Calculated properties

Compound; Space group; Functional; Result
ordered Cs0.5Li0.5CdBr3; C2/c; r2SCAN+rVV10; "volume of the conventional unit cell (40 atoms) 1325 Å³; volume per atom 33.12 Å³"
Ti3O; Cmmm; optPBE-vdW; "volume of the conventional unit cell 108.7 Å³; number of atoms in the cell 8; volume per atom 13.59 Å³"
Pt5Zn; C2/m; HSE; "volume of the conventional unit cell 178.7 Å³; number of atoms in the cell 12"
rock salt TiN; -; r2SCAN-L; "volume of the conventional unit cell 76.24 Å³; number of atoms in the cell 8; volume per atom 9.530 Å³"
Li2MnVO4; Imma; r2SCAN+rVV10; "volume of the conventional unit cell 281.9 Å³; number of atoms in the cell 32; volume per atom 8.810 Å³"
CuV2S4; Fd-3m; revPBE+D3; "volume of the conventional unit cell 894.9 Å³; number of atoms in the cell 56"
LiCdGaO3; R-3m; r2SCAN+rVV10; "volume of the conventional unit cell (hexagonal axes) 379.4 Å³; number of atoms in the cell 36"
TiIn; R-3m; r²SCAN; "volume of the conventional unit cell (hexagonal axes, 6 atoms) 118.6 Å³; volume per atom 19.77 Å³"
La2Zr2O7; Fd-3m; r2SCAN+rVV10; "volume of the conventional unit cell (88 atoms) 1255 Å³; volume per atom 14.26 Å³"
Al3Co; Pm-3m; GGA-PBE; volume of the conventional unit cell (4 atoms) 54.78 Å³
ordered Zr0.5Ti0.5FeH; Amm2; MACE-MPA-0 (machine-learned potential); volume of the conventional unit cell (12 atoms) 124.7 Å³
PbBiO2I; Cmcm; r²SCAN; volume of the conventional unit cell (Z = 4) 457.2 Å³